{"formula": "ZnIrSbO6", "sg": "P42nm", "xc": "r²SCAN", "field gradient Vzz (Zn) [×10²¹ V/m²]": 2.83, "field gradient's asymmetry (Zn)": 0.56, "quadrupole coupling size (Zn) [MHz]": 8.35, "highest NQR line (Zn) [MHz]": 2.37, "field gradient Vzz (Sb) [×10²¹ V/m²]": 7.98, "field gradient's asymmetry (Sb)": 0.38}